Computed values

## zircon lutetium orthovanadate
r2SCAN meta-GGA results
unit-cell volume (24 atoms): 306.0 Å³
volume per atom: 12.75 Å³

## sodium bismuth sulfide [Cmmm]
DFT (PBE) results
unit-cell volume: 778.1 Å³
number of formula units Z: 8